Computed values

1. Ba₂H (P4̄m2, #115): r2SCAN+rVV10 calculated band gap 0.00 eV
2. Pd₃Sn₇Sb₂ (P3m1, #156): DFT (PBE) density 7.65 g/cm³, energy above competing phases 27 meV/atom
3. TlNiF₃ (P6₃/mmc, #194): DFT (PBE) formation energy -1.72 eV per atom
4. Ba₂UO₂Br₂F₄ (I4/mmm, #139): r2SCAN meta-GGA calculated band gap 2.29 eV